DFT results

According to r2SCAN+rVV10, monoclinic UAc₂Rb₃Se₆ [C2/m, #12] has a hole eff. mass (2° from a) of 24 m_0 and a hole eff. mass (b direction) of 24 m_0.